First-principles data

[GGA-PBEsol] Ag2InSbSe4 [I-4m2], -0.5% biaxial strain in the (001) plane: cell volume per atom = 22.1 Å3/atom
[r²SCAN] orthorhombic Ir1 N2 Ti4 [No. 63]: cell volume per atom = 12.4 Å3/atom